First-principles data

At the r2SCAN-L level, BaCrSe₃ [Pm3̄m] (remark: not the ground state) shows a unit cell volume (Z = 1) of 125.9 Å³ and a volume per atom of 25.18 Å³. According to DFT-HSE06, ordered Cs₂.₅Li₀.₅Sb₀.₅As₀.₅ [R3m] has a unit cell volume (hexagonal axes) of 1063 Å³ and a number of atoms in the cell of 24.